Computed values

| Crystal | Symmetry | Case | Method | Remark | Result |
|---|---|---|---|---|---|
| CuFe2GeC2O4F12 | C2/c | - | r2SCAN+rVV10 | the magnetic order is undecided | net magnetization 0.05 Bohr magnetons per atom |
| La3PSe2 | P-3m1 | - | r2SCAN+rVV10 | - | La 5d partial density of states at the Fermi level per eV per La atom 0.63; La 4f partial density of states at the Fermi level per eV per La atom 0.14; P 3p partial density of states at the Fermi level per eV per P atom 0.073; Se 4p partial density of states at the Fermi level per eV per Se atom 0.059 |
| Ru2ZnB | Cmcm | - | r2SCAN | - | average net Bader charge per Ru atom -0.12 e; average net Bader charge per Zn atom 0.30 e; average net Bader charge per B atom -0.06 e |
| ordered In0.75Ga0.25Sb | P-43m | - | r2SCAN+rVV10 | - | energy spacing of the two uppermost valence bands 0.00 eV |
| CsZr2As3 | P-3m1 | - | r2SCAN | - | bulk modulus B 58 GPa |
| MgSnP2O8 | C2/m | under biaxial strain of +1% in the (010) plane, other dimensions fixed | MACE-MPA-0 (machine-learned potential) | - | total energy per atom referenced to zero strain 1.124 meV/atom; avg. in-plane stress (+ = tension) 1.476 GPa |
| MgPb2SnS4 | C2/m | - | r2SCAN | - | lowest zone-center optical phonon frequency (negative if imaginary) 48.96 cm⁻¹ |
| CaBi2Al2O7 | R32 | - | r2SCAN | - | per-atom electron population of the occupied O(2p) states 5.1; occupied O 2p band center relative to the valence band maximum -1.87 eV |
| Au2Ag3 | - | (0001)-oriented slab, thickness ≈ 12 Å, indexed as {111} in the underlying cubic cell, Cu substituted for the outermost Ag | HSE06 | - | calculated electronic band gap 0.00 eV |
| RbBC7 | P-6m2 | - | r2SCAN+rVV10 | - | modulus of rigidity 64 GPa; tensile modulus 161 GPa |
| silver antimony sulfide | P4122 | - | r2SCAN | - | modulus of rigidity 15 GPa; tensile modulus 40 GPa |
| ordered Bi2Te0.5S2.5 | C2/m | - | r2SCAN+rVV10 | - | calculated electronic band gap 0.83 eV |
| Na2CdGe2S6 | Cc | - | vdW-DF2 | - | lattice constant a 7.413 angstrom; b-axis lattice constant 12.982 angstrom; lattice constant c 12.030 angstrom; interaxial angle β 97.87 ° |
| TaPd14Cu | P4/mmm | - | r2SCAN | - | volume 14.8 Å3/atom |
| VW5Al2 | P-4m2 | - | r2SCAN | - | bulk modulus B 253 GPa |
| ordered Hf0.5Ti0.5 | Cmcm | - | r2SCAN | - | volume 19.9 Å3/atom |
| Y12Pd6Bi | Im-3 | - | r2SCAN | - | ε2^inter(3 eV) 10; ε2^inter(5 eV) 6.4 |
| YInSnCl6 | P312 | - | r2SCAN+rVV10 | - | per-atom electron population of the occupied Sn(5p) states 1.3; per-atom electron population of the occupied Cl(3p) states 5.4; occupied Cl 3p band center relative to the valence band maximum -2.97 eV |
| NaCaSbO4 | Pnma | (110) surface | r2SCAN | - | surface energy γ 1.09 J m-2 |
| MgZr3 | I4/mmm | +1.5% biaxial strain in the (001) plane | EAM (force field) | - | total energy per atom referenced to zero strain 2.289 meV/atom; avg. in-plane stress (+ = tension) 0.889 GPa |
| TaMoS2Te2 | Pm | - | r2SCAN+rVV10 | - | average interlayer distance d 6.768 angstrom |
| Ca2S3O3 | C2 | - | BEEF-vdW | - | harmonic mean of the directional hole effective masses 0.823 m₀; highest phonon frequency at q = 0 for the cell used in the calculation 741.6 cm⁻¹ |
| Mg3PdAu | Cmcm | - | r2SCAN | metallic, and in good metals electrons carry most of the heat | B/G ratio 2.36; P-wave velocity VP 4.07 km/s; transverse elastic wave velocity vt 2.12 km/s; average speed of sound 2.37 km/s; Debye temperature (ΘD) 272 K; minimum lattice thermal conductivity 0.69 W/m-K |
| Lu2Sn2O7(110) [Fd-3m]/Ge(110) [Fd-3m] | - | - | r2SCAN+rVV10 with HSE06 band edges | - | VBO (Lu2Sn2O7 − Ge) -3.44 eV; CBO (Lu2Sn2O7 − Ge) 0.34 eV |